Simulation summary

MgAl₂S₄ (R3̄m), for T = 300 K / r²SCAN+rVV10 / κph 18 W m⁻¹ K⁻¹ / kL (no isotope scattering) 18 W m⁻¹ K⁻¹ / κL at 100 nm grain size 11 W m⁻¹ K⁻¹ / lattice contribution to the thermal diffusivity 11 mm²/s / heat capacity at constant volume (Cv) 1.72 MJ/(m³ K) / mode-heat-capacity-weighted average anharmonic linewidth as a percentage of frequency 1.0
Rh₂VGe (I4/mmm) / r²SCAN / second-order elastic constant C11 297 GPa / second-order elastic constant C12 188 GPa / second-order elastic constant C13 180 GPa / second-order elastic constant C33 344 GPa / second-order elastic constant C44 98.3 GPa / second-order elastic constant C66 146 GPa
amorphous Mg0.7Hf0.3O1.3 on 4H-SiC / r²SCAN (remark: a learned potential made the glass) / ρ (insulator) 5.459 g/cm^3 / relative permittivity of the insulating film at optical frequencies 3.300
matlockite-structured LaOBr (001) with a Ni (111) overlayer / r²SCAN+rVV10 (remark: this method failed a lab check: a work of adhesion's change between two substrates) / W_sep 0.540 J m-2 / work of adhesion (capped at twice the metal surface energy) 0.540 J m-2 / angle of contact 141 °
BaGeO₃ (P2₁2₁2₁) / r²SCAN (remark: signs depend on the cell's orientation) / Pockels tensor component r63 (electronic part) 0.15 pm/V / Pockels tensor component r52 (electronic part) 0.15 pm/V / Pockels tensor component r41 (electronic part) 0.15 pm/V
Sr₂Zn₄Ga₃Si (P4̄m2) / r²SCAN / N_4d(EF) of Sr in states/(eV·Sr atom) 0.38 / N_3d(EF) of Zn in states/(eV·Zn atom) 0.016 / N_4s(EF) of Ga in states/(eV·Ga atom) 0.066 / N_4p(EF) of Ga in states/(eV·Ga atom) 0.51 / N_3p(EF) of Si in states/(eV·Si atom) 0.49
SeCl₂ (P2₁2₁2₁), (011) surface / r²SCAN+D4 / γ_surf 0.13 J m-2
Cd₂Ga₂O₅ (R3m) / HSE06 / theoretical direct band gap 1.417 eV
SmAuSn (P6₃mc) / HSE06 / Seebeck tensor component Saa at 300 K without doping -12 uV/K / Seebeck tensor component Saa at 600 K without doping -10 uV/K / Seebeck tensor component Saa at 900 K without doping -5 uV/K / undoped c-axis Seebeck coefficient at 300 K -41 uV/K / undoped c-axis Seebeck coefficient at 600 K -60 uV/K / undoped c-axis Seebeck coefficient at 900 K -66 uV/K
Cs2AgRhBr6 (Fm-3m) / r²SCAN+rVV10 / cell volume per atom 29.8 A^3/atom
Ho₄Sb₃ (I4̄3d), Sb-121 Moessbauer spectrometry / r²SCAN+rVV10 / isomer shift at Sb nuclei (InSb standard) 1.75 mm/s / quadrupole coupling eQV_zz at the Sb site -3.55 mm/s / Vzz(Sb) 8.10 ×10²¹ V/m² / antimony electric field gradient (EFG) asymmetry parameter 0.00
AgTaS3 (Pnma) / r²SCAN / formation energy from the elements -0.78 eV atom⁻¹
SnSi4Ge5 (Imm2), +2.25% shear strain between [100] and [001] / MACE-MPA-0 (machine-learned potential) / strain-induced change in total energy 1.646 meV atom⁻¹ / shear stress component 1.014 GPa
Ca₂CuO₃ (Immm) / PBEsol (remark: in its own antiferromagnetic order) / net spin moment 0.00 μB/atom
LiPd (101̄1)/SrMg₂Sb₂ (0001) / r²SCAN+rVV10 / minimum interfacial distance 2.53 angstrom / interface dipole barrier 0.60 eV
TbCo₄B (P6/mmm), (101̄1) surface, Tb termination above Co / r²SCAN / work function 3.19 eV
Y3Cu2Zn4 (C2/m) / r²SCAN / second-order elastic constant C46 0.0 GPa
La₃Mg₇Sn₄ (C2/m) / r²SCAN (remark: metallic, and in good metals electrons carry most of the heat) / B/G 1.49 / P-wave velocity VP 4.49 km/s / S-wave velocity VS 2.67 km/s / Debye-averaged speed of sound 2.96 km/s / Debye temperature 297 K / glass limit of κ_lat 0.62 W m⁻¹ K⁻¹
Ba0.5Pb0.5Zr0.25Hf0.75O3/SrZrO3 on SrZrO3(001) / a dielectric-dependent hybrid + spin-orbit coupling / valence band offset (Ba₀.₅Pb₀.₅Zr₀.₂₅Hf₀.₇₅O₃ relative to SrZrO₃) 0.851 eV / theoretical bandgap of Ba₀.₅Pb₀.₅Zr₀.₂₅Hf₀.₇₅O₃ 4.27 eV / theoretical bandgap of SrZrO₃ 5.93 eV
orthorhombic SiP (Cmc21), holes / r²SCAN + spin-orbit coupling / Seebeck coefficient at 900 K and a carrier concentration of 1e+18 cm⁻³ 681 uV/K / Seebeck coefficient at 900 K and a carrier concentration of 1e+19 cm⁻³ 488 uV/K / Seebeck coefficient at 900 K and a carrier concentration of 1e+20 cm⁻³ 292 uV/K / Seebeck coefficient at 900 K and a carrier concentration of 1e+21 cm⁻³ 110 uV/K
BaNiO₃ (101̄0)/BiGaO₃ (010) / r²SCAN+rVV10 / W_sep 1.16 J m-2 / minimum interfacial distance 2.59 angstrom / interface dipole barrier -0.89 eV
TaMnO₂F₄ (P4/mmm), m/n superlattice, m = 1, n = 1 / PBEsol+DMFT / largest screened d-shell local moment in the paramagnetic phase 3.920 μB / maximum short-time (τ = 0) d-shell moment 3.992 μB
ZrSb (Cmcm), (010) surface, 5.2 Å thick / PET-OMat-S (machine-learned potential) / γ_surf 0.78 J m-2
L12 Cu₃Al / r²SCAN / bulk modulus B0 152 GPa
scheelite-type LuVO₄ (I4₁/a), F(O), growth conditions giving the lowest defect formation energy / r²SCAN with HSE06 band edges / formation energy with the Fermi level at midgap -0.11 eV
Sr₂Zn₄In₃Al (P4̄m2) / r²SCAN / Al 3p PDOS per atom integrated over occupied states 2.8 / centroid of the occupied Al 3p PDOS (EF = 0) -2.62 eV
FeIr5Al4 (P4/mmm) / r²SCAN / Fe 3d PDOS per atom integrated over occupied states 6.4 / centroid of the occupied Fe 3d PDOS (EF = 0) -4.14 eV / Ir 5d PDOS per atom integrated over occupied states 8.2 / centroid of the occupied Ir 5d PDOS (EF = 0) -3.98 eV / Al 3p PDOS per atom integrated over occupied states 2.2 / centroid of the occupied Al 3p PDOS (EF = 0) -5.55 eV
Ti₃Ir₂NiAl₂Si (Amm2) / r²SCAN / cell volume per atom 14.4 A^3/atom
Cs₂NaTlAs₂ (Ibam) / r²SCAN+rVV10 / ⟨q_Bader⟩(Cs) 0.69 e / ⟨q_Bader⟩(Na) 0.80 e / ⟨q_Bader⟩(Tl) 0.26 e / ⟨q_Bader⟩(As) -1.23 e
Cu5Ge (Cmmm) / r²SCAN / second-order elastic constant C11 192 GPa / second-order elastic constant C12 141 GPa / second-order elastic constant C13 119 GPa / second-order elastic constant C22 172 GPa / second-order elastic constant C23 145 GPa / second-order elastic constant C33 189 GPa
Ga₇As₆Sb (I4̄m2), Vac(Ga)[0] (site 4 of 4), relative to the pure elements, supercell of 28 atoms / HSE06 (remark: doubtful: it includes the strain energy of another functional's geometry) / formation energy 4.23 eV
Ba₂CuTaS₅ (Cmc2₁) / r²SCAN / plasma energy ħω_p 0.55 eV / rms Fermi velocity ⟨v_F²⟩^(1/2) 1.73 ×10⁵ m/s / bulk resistivity × electron mean free path 302 ×10⁻¹⁶ Ω m² / minimum plasma frequency 0.32 eV / largest principal plasma frequency 0.82 eV / product of resistivity and electron mean free path along the most favourable axis 156 ×10⁻¹⁶ Ω m²